First-principles data

1. VNiRh2 [R-3m]: DFT (r2SCAN) cell volume (hexagonal axes, 36 atoms) 459.4 Å³
2. KCu2PSe4 [I222]: hybrid DFT (HSE06) unit cell volume (Z = 2) 422.4 Å³
3. TiZnBi [I4/mmm]: DFT (r2SCAN) cell volume (12 atoms) 245.2 Å³
4. Cs2Ni3Te4 [Ibam]: r2SCAN+rVV10 cell volume V 1064 Å³, number of formula units Z 4
5. FeCo3 [P4/mmm]: MACE-MPA-0 (machine-learned potential) (remark: doubtful: it relaxed to a cell whose proportions differ from the given one's by over 8%) unit cell volume (4 atoms) 45.49 Å³, volume per atom 11.37 Å³
6. Sr3LaSi8 [P-4m2]: DFT (r2SCAN) volume of the conventional unit cell 271.1 Å³, number of atoms in the cell 12, volume per atom 22.59 Å³
7. Zr6Ge2N [P-31m]: DFT (PBEsol) unit cell volume 178.7 Å³, number of atoms in the cell 9, volume per atom 19.86 Å³
8. SrAlO3 [Pm-3m]: BEEF-vdW unit cell volume 56.83 Å³, number of formula units Z 1